Computed values

Compound; Symmetry; System; Theory; Remark; Result
tungsten dinitride; Fd-3m; Nb on the W site, μi fixed by the host's decomposition phases; r2SCAN with HSE06 band edges; -; ΔHf (EF = E_VBM + Eg/2) 1.70 eV
Rb2Pt3S4; Fmmm; -; r2SCAN meta-GGA; -; me* 0.84 m_e
amorphous Sn71W16Mg13 oxide; -; -; r2SCAN+rVV10; a learned potential made the glass; dens. 6.27 g/cc
In6AlP5Sb2; R3m; biaxially strained by +2.4% in the (0001) plane; DFT (PBEsol); -; volume 28.0 A^3/atom
Cu(O2)F; C2221; -; r2SCAN+rVV10; -; "average phonon frequency of the Cu atoms 223 1/cm; average phonon frequency of the O atoms 491 1/cm; average phonon frequency of the F atoms 315 1/cm"
Hf2AgGa; Fm-3m; -; DFT (PBEsol); -; lowest ω_opt(Γ) (< 0 if imaginary) 110.3 1/cm
Ni3ZnB2; C2/m; -; r2SCAN meta-GGA; -; "elastic constant C44 111 GPa; elastic constant C55 82.0 GPa; elastic constant C66 134 GPa; elastic constant C15 -10.1 GPa; elastic constant C25 -0.6 GPa; elastic constant C35 10.1 GPa"
CuRhO2; P63/mmc; for T = 600 K; r2SCAN meta-GGA; -; "a-axis lattice thermal conductivity 33 W m-1 K-1; b-direction phonon thermal conductivity kph 33 W m-1 K-1; lattice thermal conductivity κl in the c direction 35 W m-1 K-1"